Task: estimate the DFT-r2SCAN result for Np2Ti (P6/mmm, #191).
Answer: conventional cell volume (Z = 1) 56.85 Å³

Q: What does DFT-PBEsol give for VNi7 (Fm-3m, #225)?
A: The conventional cell volume (32 atoms) is 338.0 Å³.

Q: What does PET-MAD-S 1.6 (machine-learned potential) give for Ag4Tl4S6TeSe (P1, #1)?
A: The conventional cell volume is 432.1 Å³, the number of formula units Z is 1 and the volume per atom is 27.01 Å³.

Q: What does DFT-r2SCAN give for Al7P5As2 (R3m, #160)?
A: The conventional cell volume (hexagonal axes, 42 atoms) is 890.2 Å³.

Q: What does DFT-r2SCAN give for Fe3GaAl2 (Pmmm, #47)?
A: The conventional cell volume is 75.78 Å³ and the number of atoms in the cell is 6.

Task: estimate the DFT (LDA) result for CdHg4Se5 (Imm2, #44).
Answer: conventional cell volume 563.7 Å³, number of formula units Z 2 and volume per atom 28.18 Å³

Task: estimate the DFT-PBEsol result for CrI3 (Pm-3m, #221).
Answer: conventional cell volume 123.1 Å³ and number of formula units Z 1

Task: estimate the r2SCAN+D3(BJ) result for C3NH5Br (P-1, #2).
Answer: conventional cell volume (Z = 2) 210.3 Å³ and volume per atom 10.51 Å³

Task: estimate the SevenNet-l3i5 (machine-learned potential) result for Tl2TeO2F4 (I4/m, #87).
Answer: conventional cell volume (18 atoms) 364.0 Å³

Task: estimate the r2SCANh result for BaSbO3 (Fm-3m).
Answer: conventional cell volume 606.0 Å³ and number of formula units Z 8

Task: estimate the PET-OMAD-S (machine-learned potential) result for Cu3InGa2O6 (C2/m, #12).
Answer: conventional cell volume (Z = 2) 282.3 Å³

Q: What does DFT-r2SCAN give for BiCrO3 (Pnma)?
A: The conventional cell volume is 232.4 Å³ and the number of formula units Z is 4.

Q: What does DFT-r2SCAN give for TiNbTaN3 (Cm)?
A: The conventional cell volume is 125.4 Å³ and the number of atoms in the cell is 12.

Q: What does DFT-HSE06 give for omega-phase Ti?
A: The conventional cell volume is 50.35 Å³ and the number of atoms in the cell is 3.

Q: What does DFT-r2SCAN give for Pd5PtCu2 (P4/nmm)?
A: The conventional cell volume is 226.7 Å³, the number of formula units Z is 2 and the volume per atom is 14.17 Å³.

Task: estimate the DFT-r2SCAN result for Zr3CdC2 (P63/mmc, #194).
Answer: conventional cell volume 199.8 Å³ and number of atoms in the cell 12

Task: estimate the r2SCAN+rVV10 result for CdGa4Sb4Se (R3m, #160).
Answer: conventional cell volume (hexagonal axes) 853.5 Å³, number of atoms in the cell 30 and volume per atom 28.45 Å³

Q: What does DFT-r2SCAN give for CuInHfTiO6 (R3, #146)?
A: The conventional cell volume (hexagonal axes, Z = 3) is 352.2 Å³ and the volume per atom is 11.74 Å³.

Q: What does PET-MAD-S 1.6 (machine-learned potential) give for half-Heusler LiInSn (F-43m)?
A: The conventional cell volume is 299.4 Å³ and the number of formula units Z is 4.

Q: What does DFT-r2SCAN give for Hg4Sr3ZnO8 (R-3m)?
A: The conventional cell volume (hexagonal axes, 48 atoms) is 877.7 Å³.

Task: estimate the DFT-r2SCAN result for Al8SnO14 (Pmc21, #26).
Answer: conventional cell volume 551.5 Å³ and number of formula units Z 2

Q: What does r2SCAN+rVV10 give for HgZnS2 (P-4m2, #115)?
A: The conventional cell volume is 88.96 Å³, the number of formula units Z is 1 and the volume per atom is 22.24 Å³.

Task: estimate the r2SCAN+rVV10 result for Zn2Sn2As3P (P2221, #17).
Answer: conventional cell volume 388.5 Å³ and number of formula units Z 2

Task: estimate the DFT-r2SCAN result for La8Ru2In (C2/m, #12).
Answer: conventional cell volume (22 atoms) 698.5 Å³

Q: What does MACE-MPA-0 (machine-learned potential) give for Sr2HfSnO6 (P4/m, #83)?
A: The conventional cell volume is 138.2 Å³, the number of atoms in the cell is 10 and the volume per atom is 13.82 Å³.

Q: What does DFT-HSE06 give for SrSnTc2O6 (R3, #146)?
A: The conventional cell volume (hexagonal axes) is 373.2 Å³ and the number of atoms in the cell is 30.

Q: What does DFT-HSE06 give for Sr3LiPd3 (Cmcm, #63)?
A: The conventional cell volume (Z = 4) is 723.0 Å³.

Q: What does MS0 give for Cs2MnI6 (Fm-3m, #225)?
A: The conventional cell volume (36 atoms) is 1577 Å³.

Q: What does DFT-r2SCAN give for DyIrGe2 (Immm, #71)?
A: The conventional cell volume is 603.5 Å³, the number of atoms in the cell is 32 and the volume per atom is 18.86 Å³.

Task: estimate the MACE-MPA-0 (machine-learned potential) result for Hg5AuCu2 (I4/mmm, #139).
Answer: conventional cell volume 314.1 Å³ and number of formula units Z 2

Q: What does PET-OMAD-S (machine-learned potential) give for tetragonal KHF2?
A: The conventional cell volume is 213.8 Å³ and the number of formula units Z is 4.

Q: What does r2SCAN+rVV10 give for InTe (P4/m, #83)?
A: The conventional cell volume is 582.1 Å³ and the number of atoms in the cell is 16.